DFT results

CuAlCl4 (space group P-42c) (anion: Cl) was studied in r²SCAN+rVV10, where its energy of hydrolysis to HCl equals -0.49 eV per H₂O.